First-principles data

Q: What does r²SCAN give for monoclinic MgAg$_{2}$F$_{8}$ (space group P2$_{1}$/c, #14)?
A: The F$_{vib}$(50 K) is 53 meV/atom, the F$_{vib}$(100 K) is 50 meV/atom, the F$_{vib}$(200 K) is 37 meV/atom, the F$_{vib}$(298 K) is 15 meV/atom, the F$_{vib}$(600 K) is -91 meV/atom and the F$_{vib}$(1000 K) is -288 meV/atom.

Q: What does r2SCAN+rVV10 give for tetragonal GaCuI$_{4}$ (space group I$\bar{4}$, #82)?
A: The F$_{vib}$(50 K) is 17 meV/atom, the F$_{vib}$(100 K) is 8 meV/atom, the F$_{vib}$(200 K) is -25 meV/atom, the F$_{vib}$(298 K) is -70 meV/atom, the F$_{vib}$(600 K) is -250 meV/atom and the F$_{vib}$(1000 K) is -549 meV/atom.

Q: What does r²SCAN give for rhombohedral CeSrN$_{2}$ (space group R$\bar{3}$m, #166)?
A: The F$_{vib}$(50 K) is 42 meV/atom, the F$_{vib}$(100 K) is 40 meV/atom, the F$_{vib}$(200 K) is 25 meV/atom, the F$_{vib}$(298 K) is 1 meV/atom, the F$_{vib}$(600 K) is -113 meV/atom and the F$_{vib}$(1000 K) is -323 meV/atom.

Q: What does r²SCAN give for double perovskite strontium yttrium ruthenate?
A: The F$_{vib}$(50 K) is 57 meV/atom, the F$_{vib}$(100 K) is 55 meV/atom, the F$_{vib}$(200 K) is 44 meV/atom, the F$_{vib}$(298 K) is 24 meV/atom, the F$_{vib}$(600 K) is -73 meV/atom and the F$_{vib}$(1000 K) is -259 meV/atom.

Q: What does r²SCAN give for delafossite CuGaO2 (space group R-3m)?
A: The F$_{vib}$(50 K) is 65 meV/atom, the F$_{vib}$(100 K) is 63 meV/atom, the F$_{vib}$(200 K) is 53 meV/atom, the F$_{vib}$(298 K) is 36 meV/atom, the F$_{vib}$(600 K) is -53 meV/atom and the F$_{vib}$(1000 K) is -227 meV/atom.

Task: estimate the r²SCAN result for orthorhombic MnBaO$_{2}$Se (space group Cmcm, #63).
Answer: F$_{vib}$(50 K) 50 meV/atom, F$_{vib}$(100 K) 46 meV/atom, F$_{vib}$(200 K) 30 meV/atom, F$_{vib}$(298 K) 5 meV/atom, F$_{vib}$(600 K) -109 meV/atom and F$_{vib}$(1000 K) -319 meV/atom

Q: What does r²SCAN give for monoclinic Ag$_{3}$P$_{11}$ (space group Cm, #8)?
A: The F$_{vib}$(50 K) is 47 meV/atom, the F$_{vib}$(100 K) is 44 meV/atom, the F$_{vib}$(200 K) is 29 meV/atom, the F$_{vib}$(298 K) is 5 meV/atom, the F$_{vib}$(600 K) is -107 meV/atom and the F$_{vib}$(1000 K) is -314 meV/atom.

Q: What does r²SCAN give for hexagonal Zn$_{6}$La$_{2}$Ge$_{3}$ (space group P$\bar{6}$2m, #189)?
A: The F$_{vib}$(50 K) is 24 meV/atom, the F$_{vib}$(100 K) is 20 meV/atom, the F$_{vib}$(200 K) is -3 meV/atom, the F$_{vib}$(298 K) is -38 meV/atom, the F$_{vib}$(600 K) is -187 meV/atom and the F$_{vib}$(1000 K) is -444 meV/atom.

Q: What does r2SCAN+U give for CrZrTaO6 (space group P42nm)?
A: The F$_{vib}$(50 K) is 70 meV/atom, the F$_{vib}$(100 K) is 69 meV/atom, the F$_{vib}$(200 K) is 61 meV/atom, the F$_{vib}$(298 K) is 47 meV/atom, the F$_{vib}$(600 K) is -34 meV/atom and the F$_{vib}$(1000 K) is -195 meV/atom.

Q: What does r2SCAN+rVV10 give for 3R-ZrCl2 (space group R3m)?
A: The F$_{vib}$(50 K) is 40 meV/atom, the F$_{vib}$(100 K) is 38 meV/atom, the F$_{vib}$(200 K) is 25 meV/atom, the F$_{vib}$(298 K) is 2 meV/atom, the F$_{vib}$(600 K) is -111 meV/atom and the F$_{vib}$(1000 K) is -319 meV/atom.

Q: What does r2SCAN+U give for monoclinic Mo$_{5}$KO$_{13}$ (space group P2$_{1}$, #4)?
A: The F$_{vib}$(50 K) is 67 meV/atom, the F$_{vib}$(100 K) is 66 meV/atom, the F$_{vib}$(200 K) is 57 meV/atom, the F$_{vib}$(298 K) is 41 meV/atom, the F$_{vib}$(600 K) is -44 meV/atom and the F$_{vib}$(1000 K) is -213 meV/atom.

Task: estimate the r2SCAN+U result for monoclinic RuFeO$_{4}$ (space group P2$_{1}$/c, #14).
Answer: F$_{vib}$(50 K) 71 meV/atom, F$_{vib}$(100 K) 70 meV/atom, F$_{vib}$(200 K) 63 meV/atom, F$_{vib}$(298 K) 49 meV/atom, F$_{vib}$(600 K) -29 meV/atom and F$_{vib}$(1000 K) -187 meV/atom